Simulation summary

With r²SCAN+D4, we obtain for gold tantalum chloride (AuTaCl₇) (P1, #1) a unit cell volume of 501.7 Å³ and a number of formula units Z of 2.